{"compound": "rhombohedral Cu5Ru", "space_group": "R32, rhombohedral", "method": "GGA-PBEsol", "unit-cell volume (hexagonal axes) [Å³]": 212.7, "number of atoms in the cell": 18, "volume per atom [Å³]": 11.82}
{"compound": "Cr3C2", "space_group": "Cmcm", "method": "GGA-PBEsol", "unit-cell volume [Å³]": 173.6, "number of formula units Z": 4}
{"compound": "monoclinic K2SeSnTe", "space_group": "P21/m, monoclinic", "method": "PET-OMat-S+D3(BJ) (machine-learned potential)", "unit cell volume (10 atoms) [Å³]": 382.0}
{"compound": "Bi3Cu(PO4)3Cl", "space_group": "P21/m", "method": "HSE", "volume of the unit cell [Å³]": 688.0, "number of atoms in the cell": 40}
{"compound": "monoclinic Br6CrMn", "space_group": "C2/m, monoclinic", "method": "r2SCAN+U+rVV10", "volume of the unit cell (16 atoms) [Å³]": 448.3, "volume per atom [Å³]": 28.02}
{"compound": "monoclinic AsGa4N3", "space_group": "Cm, monoclinic", "method": "PET-OMat-S (machine-learned potential)", "unit cell volume (Z = 2) [Å³]": 229.9}
{"compound": "hexagonal IrSr2V3", "space_group": "P63/mmc, hexagonal", "method": "GGA-PBE", "volume of the conventional unit cell (Z = 2) [Å³]": 283.7}
{"compound": "monoclinic BeSe2Zn", "space_group": "Cc, monoclinic", "method": "MACE-MPA-0 (machine-learned potential)", "cell volume [Å³]": 655.2, "number of atoms in the cell": 32, "volume per atom [Å³]": 20.47}
{"compound": "rhombohedral Lu2O3 (lutetium oxide)", "space_group": "R3m, rhombohedral", "method": "PET-OMat-S+D3(BJ) (machine-learned potential)", "unit cell volume (hexagonal axes, Z = 3) [Å³]": 209.2}
{"compound": "TlCu3O4", "space_group": "P4/mmm", "method": "r2SCAN+U+rVV10", "cell volume (Z = 1) [Å³]": 116.2, "volume per atom [Å³]": 14.53}
{"compound": "orthorhombic AsGa4P2Sb", "space_group": "Pmm2, orthorhombic", "method": "GFN1-xTB (tight binding)", "unit cell volume [Å³]": 195.0, "number of formula units Z": 1}
{"compound": "rhombohedral Cd3Se3Te2Zn2", "space_group": "R3m, rhombohedral", "method": "Stillinger-Weber (force field)", "unit cell volume (hexagonal axes) [Å³]": 835.0, "number of formula units Z": 3}